1. ordered W0.5Mo0.5O3 in Amm2, (100) facet, a half-occupied layer of O termination above WO2, from the bulk band edges: r2SCAN surface electron affinity (EA) 6.16 eV